DFT results

When Pd<sub>3</sub>S<sub>2</sub> [R32] (spin-orbit: if heavy) is calculated with r2SCAN with the coupling to phonons, the r2SCAN electronic specific heat coefficient γ, including any spin-orbit correction is 5.33 mJ/(mol K²).
When Sc<sub>4</sub>GeS<sub>3</sub> [R-3m] (spin-orbit: if heavy) is calculated with r2SCAN with the coupling to phonons, the r2SCAN electronic specific heat coefficient γ, including any spin-orbit correction is 10.67 mJ/(mol K²).
We ran r2SCAN with the coupling to phonons on Sc<sub>2</sub>BeSi<sub>3</sub> [Fmmm] and found that its r2SCAN electronic specific heat coefficient γ, including any spin-orbit correction is 2.44 mJ/(mol K²).
We ran r2SCAN with the coupling to phonons on AlTiN<sub>2</sub> [R-3m] and found that its r2SCAN electronic specific heat coefficient γ, including any spin-orbit correction is 4.44 mJ/(mol K²).